With HSE, we obtain for FeGaO4 [P21/c] (on the lattice of RuGaO4) a net magnetization of 0.51 μB per atom.
With r²SCAN, we obtain for LiBaSrIrO6 [P4/nmm] (remark: the magnetic order is undecided) a net magnetization of 0.00 μB per atom.
With r²SCAN, we obtain for TiMnSi [Pnma] a net magnetization of 0.00 μB per atom.
Calculations on Li7BiSe2 [Immm] with r²SCAN yield a net magnetization of 0.00 μB per atom.
With r²SCAN, we obtain for CsZnAsO4 [P21/c] a net magnetization of 0.00 μB per atom.
With r2SCAN+U, we obtain for KFe(SO4)2 [C2/m] a net magnetization of 0.00 μB per atom.
With r²SCAN, we obtain for Cr2PdNi3P3 [Amm2] a net magnetization of 0.59 μB per atom.
With r²SCAN, we obtain for Zr4AuInC2 [P-6m2] a net magnetization of 0.09 μB per atom.